Calculated properties

| compound | space group | theory | colour CIELAB (L*) | colour CIELAB (a*) | colour CIELAB (b*) | colour CIELAB (C*) |
|---|---|---|---|---|---|---|
| SnMgCa2 | Fm-3m, no. 225 | DFT-r2SCAN | 79 | -5 | -9 | 10 |
| PdAu3In3Sn3 | P3m1 | DFT-r2SCAN | 89 | 0.00 | 0.00 | 0.00 |